First-principles data

| Formula | Space group | Functional | Result |
|---|---|---|---|
| Rb2SiAs2 | Ibam | DFT (r2SCAN) | volume of the conventional unit cell 649.6 Å³; number of formula units Z 4 |
| YNbO4 | Cmmm | DFT (PBEsol) | volume of the conventional unit cell 156.9 Å³; number of atoms in the cell 12 |
| BaAlSi | P-6m2 | DFT (PBEsol) | volume of the conventional unit cell 80.56 Å³; number of atoms in the cell 3 |
| Na2LiF3 | Immm | PET-MAD-S 1.6+D3(BJ) (machine-learned potential) | volume of the conventional unit cell (12 atoms) 127.8 Å³ |
| MgSnO | P4/nmm | r2SCAN+rVV10 | volume of the conventional unit cell 118.2 Å³; number of formula units Z 2; volume per atom 19.70 Å³ |
| CsNb3Se6 | P6322 | DFT (r2SCAN) | volume of the conventional unit cell (20 atoms) 596.0 Å³ |
| pyrite-type NiAs2 | Pa-3 | PET-OMAD-S (machine-learned potential) | volume of the conventional unit cell (Z = 4) 187.1 Å³; volume per atom 15.59 Å³ |
| Hf4ZrC4P | R3m | LAK | volume of the conventional unit cell (hexagonal axes, Z = 3) 414.9 Å³; volume per atom 13.83 Å³ |
| La2Pd2AlGa3Ge2 | C2 | DFT (r2SCAN) | volume of the conventional unit cell 392.3 Å³; number of formula units Z 2; volume per atom 19.62 Å³ |
| Cu2CrO4 | I41/amd | DFT (PBE) | volume of the conventional unit cell 387.8 Å³; number of atoms in the cell 28; volume per atom 13.85 Å³ |
| V2Co2Ni5 | P-1 | DFT (r2SCAN) | volume of the conventional unit cell 98.91 Å³; number of formula units Z 1 |
| LiZnSn2 | P-3m1 | DFT (PBEsol) | volume of the conventional unit cell (Z = 1) 88.50 Å³; volume per atom 22.12 Å³ |
| Janus SnSSe | P3m1 | PBE+D3(BJ) | volume of the conventional unit cell 72.12 Å³; number of atoms in the cell 3; volume per atom 24.04 Å³ |
| CaCo2GeAs | I4mm | DFT (r2SCAN) | volume of the conventional unit cell (10 atoms) 161.4 Å³ |
| AlW2 | Fmmm | MACE-MPA-0 (machine-learned potential) | volume of the conventional unit cell (12 atoms) 185.4 Å³ |
| DyGa3 | R-3m | DFT (r2SCAN) | volume of the conventional unit cell (hexagonal axes, Z = 12) 906.7 Å³ |
| AuCu5Ga2 | I4/mmm | MACE-MPA-0 (machine-learned potential) | volume of the conventional unit cell 217.1 Å³; number of formula units Z 2 |
| NbPt | Pnma | PET-OMat-S (machine-learned potential) | volume of the conventional unit cell 270.4 Å³; number of atoms in the cell 16; volume per atom 16.90 Å³ |
| Rh2MoO6 | P42/mnm | r2SCAN+U | volume of the conventional unit cell (Z = 2) 192.8 Å³ |
| Ni7AuSn8 | P-3m1 | SG4 | volume of the conventional unit cell 278.1 Å³; number of formula units Z 1 |
| Cu2SnSeTe2 | Cmc21 | PBEsol+D3 | volume of the conventional unit cell 610.0 Å³; number of atoms in the cell 24; volume per atom 25.42 Å³ |
| Ni2FeSbO6 | R-3 | r2SCAN+U | volume of the conventional unit cell (hexagonal axes, 60 atoms) 632.4 Å³; volume per atom 10.54 Å³ |
| KInTe2 | I-42d | r2SCAN+rVV10 | volume of the conventional unit cell (Z = 4) 622.7 Å³; volume per atom 38.92 Å³ |
| Cd3HgZnS5 | R3m | DFT (PBEsol) | volume of the conventional unit cell (hexagonal axes) 713.9 Å³; number of atoms in the cell 30 |